Calculated properties

SnGeSeTe (R3m, rhombohedral)
functional: MACE-MPA-0 (machine-learned potential)
unit cell volume (hexagonal axes): 343.5 Å³
number of formula units Z: 3
volume per atom: 28.63 Å³

Pd4Cu3Ge (I4/mmm, tetragonal)
functional: DFT-r2SCAN
unit cell volume: 215.8 Å³
number of atoms in the cell: 16

NbRu2Ti (Fm-3m, cubic)
functional: DFT-PBEsol
unit cell volume: 236.8 Å³
number of formula units Z: 4
volume per atom: 14.80 Å³

GeSiC2 (P-6m2)
functional: DFT (LDA)
unit cell volume (4 atoms): 58.69 Å³

LiCoP2Se6 (R3)
functional: r2SCAN+rVV10
unit cell volume (hexagonal axes, Z = 3): 645.3 Å³

Al2PSb (R3m, rhombohedral)
functional: PET-OMat-S (machine-learned potential)
unit cell volume (hexagonal axes): 303.2 Å³
number of formula units Z: 3

Pb4Sn4Se2TeS5 (Immm)
functional: DFT-r2SCAN
unit cell volume: 874.7 Å³
number of formula units Z: 2

Ti3HfC2N2 (Cmmm, orthorhombic)
functional: GFN1-xTB (tight binding)
unit cell volume: 159.7 Å³
number of formula units Z: 2

ordered ZrSi0.75Ge1.25 (Cm, monoclinic)
functional: HISS+SOC
unit cell volume: 416.1 Å³
number of atoms in the cell: 24

Cd3Hg3Se2Te4 (Cm, monoclinic)
functional: DFT-HSE06
unit cell volume: 797.3 Å³
number of formula units Z: 2

La4PS3 (I4/mmm)
functional: DFT-HSE06
unit cell volume (16 atoms): 411.7 Å³

Cs2AuI7 (I4/mmm)
functional: DFT-r2SCAN
unit cell volume (20 atoms): 970.4 Å³
volume per atom: 48.52 Å³